Calculated properties

At the DFT (r2SCAN) level, CoNi2 (C2/m) shows a Co 3d projected DOS at the Fermi level (states/eV per Co atom) of 0.94 and a Ni 3d projected DOS at the Fermi level (states/eV per Ni atom) of 0.84.
According to DFT (r2SCAN), TiNiIrPt (Pmmm) has a Ti 3d projected DOS at the Fermi level (states/eV per Ti atom) of 0.17, a Ni 3d projected DOS at the Fermi level (states/eV per Ni atom) of 0.51, an Ir 5d projected DOS at the Fermi level (states/eV per Ir atom) of 0.36 and a Pt 5d projected DOS at the Fermi level (states/eV per Pt atom) of 0.21.
According to r2SCAN+rVV10, In2Nb3S6 (R32) has an In 5s projected DOS at the Fermi level (states/eV per In atom) of 0.037, an In 5p projected DOS at the Fermi level (states/eV per In atom) of 0.047, a Nb 4d projected DOS at the Fermi level (states/eV per Nb atom) of 0.74 and a S 3p projected DOS at the Fermi level (states/eV per S atom) of 0.075.
At the r2SCAN+rVV10 level, Hf2SbTe2 (R-3m) shows a Hf 5d projected DOS at the Fermi level (states/eV per Hf atom) of 0.61, a Sb 5s projected DOS at the Fermi level (states/eV per Sb atom) of 0.010, a Sb 5p projected DOS at the Fermi level (states/eV per Sb atom) of 0.080, a Te 5s projected DOS at the Fermi level (states/eV per Te atom) of 0.004 and a Te 5p projected DOS at the Fermi level (states/eV per Te atom) of 0.14.
According to DFT (r2SCAN), Pd3InP (P1) has a Pd 4d projected DOS at the Fermi level (states/eV per Pd atom) of 0.17, an In 5s projected DOS at the Fermi level (states/eV per In atom) of 0.089, an In 5p projected DOS at the Fermi level (states/eV per In atom) of 0.21 and a P 3p projected DOS at the Fermi level (states/eV per P atom) of 0.33.
According to DFT (r2SCAN), Y3Au7Al4 (C2/m) has an Y 4d projected DOS at the Fermi level (states/eV per Y atom) of 0.76, an Au 5d projected DOS at the Fermi level (states/eV per Au atom) of 0.096 and an Al 3p projected DOS at the Fermi level (states/eV per Al atom) of 0.49.
At the DFT (r2SCAN) level, Rh2HfGe (Cmcm) shows a Rh 4d projected DOS at the Fermi level (states/eV per Rh atom) of 0.52, a Hf 5d projected DOS at the Fermi level (states/eV per Hf atom) of 0.41, a Ge 4s projected DOS at the Fermi level (states/eV per Ge atom) of 0.053 and a Ge 4p projected DOS at the Fermi level (states/eV per Ge atom) of 0.24.
According to DFT (r2SCAN), CaRuRhSi2 (I-4m2) has a Ca 3d projected DOS at the Fermi level (states/eV per Ca atom) of 0.44, a Ru 4d projected DOS at the Fermi level (states/eV per Ru atom) of 0.69, a Rh 4d projected DOS at the Fermi level (states/eV per Rh atom) of 0.29 and a Si 3p projected DOS at the Fermi level (states/eV per Si atom) of 0.27.
At the DFT (r2SCAN) level, Ta3Cr3C (Fd-3m) shows a Ta 5d projected DOS at the Fermi level (states/eV per Ta atom) of 0.10, a Cr 3d projected DOS at the Fermi level (states/eV per Cr atom) of 0.18 and a C 2p projected DOS at the Fermi level (states/eV per C atom) of 0.019.
At the DFT (r2SCAN) level, SrLa2Mg9 (R-3m) shows a Sr 4d projected DOS at the Fermi level (states/eV per Sr atom) of 1.08, a La 5d projected DOS at the Fermi level (states/eV per La atom) of 1.96 and a La 4f projected DOS at the Fermi level (states/eV per La atom) of 0.15.
At the r2SCAN+rVV10 level, BaPtAs (P213) shows a Ba 5d projected DOS at the Fermi level (states/eV per Ba atom) of 0.24, a Pt 5d projected DOS at the Fermi level (states/eV per Pt atom) of 0.24, an As 4s projected DOS at the Fermi level (states/eV per As atom) of 0.016 and an As 4p projected DOS at the Fermi level (states/eV per As atom) of 0.29.
At the DFT (r2SCAN) level, Sr2ScPd4Sn3 (P-4m2) shows a Sr 4d projected DOS at the Fermi level (states/eV per Sr atom) of 0.41, a Sc 3d projected DOS at the Fermi level (states/eV per Sc atom) of 0.67, a Pd 4d projected DOS at the Fermi level (states/eV per Pd atom) of 0.20, a Sn 5s projected DOS at the Fermi level (states/eV per Sn atom) of 0.037 and a Sn 5p projected DOS at the Fermi level (states/eV per Sn atom) of 0.53.
According to DFT (r2SCAN), PdCuAuGa (Pmmm) has a Pd 4d projected DOS at the Fermi level (states/eV per Pd atom) of 0.39, a Cu 3d projected DOS at the Fermi level (states/eV per Cu atom) of 0.15, an Au 5d projected DOS at the Fermi level (states/eV per Au atom) of 0.16, a Ga 4s projected DOS at the Fermi level (states/eV per Ga atom) of 0.073 and a Ga 4p projected DOS at the Fermi level (states/eV per Ga atom) of 0.61.
According to DFT (r2SCAN), Ti13Bi3 (Amm2) has a Ti 3d projected DOS at the Fermi level (states/eV per Ti atom) of 0.62, a Bi 6s projected DOS at the Fermi level (states/eV per Bi atom) of 0.014 and a Bi 6p projected DOS at the Fermi level (states/eV per Bi atom) of 0.080.
According to DFT (r2SCAN), Ti7NbN8 (Fm-3m) has a Ti 3d projected DOS at the Fermi level (states/eV per Ti atom) of 0.67, a Nb 4d projected DOS at the Fermi level (states/eV per Nb atom) of 0.62 and a N 2p projected DOS at the Fermi level (states/eV per N atom) of 0.11.
According to DFT (r2SCAN), Pd6Ge2Sb (P-62m) has a Pd 4d projected DOS at the Fermi level (states/eV per Pd atom) of 0.11, a Ge 4s projected DOS at the Fermi level (states/eV per Ge atom) of 0.051, a Ge 4p projected DOS at the Fermi level (states/eV per Ge atom) of 0.21, a Sb 5s projected DOS at the Fermi level (states/eV per Sb atom) of 0.015 and a Sb 5p projected DOS at the Fermi level (states/eV per Sb atom) of 0.20.